First-principles data

crystal & method & remark & Cahill-Pohl minimum thermal conductivity at 300 K [W/(m K)] & Cahill-Pohl minimum thermal conductivity at high temperature [W/(m K)] & longitudinal speed of sound [km/s] & transverse speed of sound [km/s] \\
\hline
a-HfO$_{0.82}$N$_{0.79}$ & r2SCAN+rVV10 & a learned potential made the glass & 0.90 & 1.0 & 4.86 & 2.50 \\
a-SiO$_2$-CaO (molar ratio 72:28) & r2SCAN+rVV10 & a learned potential made the glass & 1.0 & 1.2 & 5.63 & 3.18 \\
a-SiO$_2$-P$_2$O$_5$-Al$_2$O$_3$ (molar ratio 88.3:8.4:3.4) & r2SCAN+rVV10 & a learned potential made the glass; the cells have voids & 1.0 & 1.2 & 5.88 & 3.48 \\
a-TiO$_2$-Ta$_2$O$_5$-HfO$_2$-TeO$_2$ (molar ratio 54.9:14.3:8:22.9) & r2SCAN+rVV10 & a learned potential made the glass & 0.82 & 0.88 & 4.21 & 2.39 \\
a-Si$_{0.23}$B$_{0.42}$N$_{0.12}$H$_{0.23}$ (density 1.703 g/cm³) & r2SCAN+rVV10 & a learned potential made the glass & 1.3 & 1.6 & 7.21 & 4.32 \\
a-HfO$_2$-Ta$_2$O$_5$ (molar ratio 90.1:9.9) & r2SCAN+rVV10 & a learned potential made the glass & 0.88 & 0.97 & 4.57 & 2.38 \\
a-ZnO-Ga$_2$O$_3$-GeO$_2$ (molar ratio 72.1:9.3:18.6) & r2SCAN+rVV10 & a learned potential made the glass & 0.95 & 1.1 & 5.07 & 2.53 \\